H-type lanthanum pyrosilicate (No. 2), at 600 K / DFT (r2SCAN) / lattice thermal conductivity: 1.5 W/(m K) / isotopically pure lattice thermal conductivity: 1.5 W/(m K) / lattice thermal conductivity in 100 nm grains: 1.3 W/(m K) / lattice thermal diffusivity: 0.53 mm²/s / isochoric heat capacity: 2.78 MJ/(m³ K) / heat capacity weighted anharmonic linewidth percent of frequency: 4.3
Ba2 Mg2 P3 (No. 12), at 300 K / r2SCAN+rVV10 / lattice thermal conductivity (a): 2.7 W/(m K) / lattice thermal conductivity (b): 4.2 W/(m K) / lattice thermal conductivity (c): 2.5 W/(m K)
dorallcharite (TlFe3(SO4)2(OH)6), at 300 K / r2SCAN+U / lattice thermal conductivity (a): 1.8 W/(m K) / lattice thermal conductivity (b): 1.8 W/(m K) / lattice thermal conductivity (c): 1.6 W/(m K)
VS (vanadium(II) sulfide) (No. 63), at 300 K / DFT (r2SCAN) / lattice thermal conductivity (a): 16 W/(m K) / lattice thermal conductivity (b): 17 W/(m K) / lattice thermal conductivity (c): 24 W/(m K)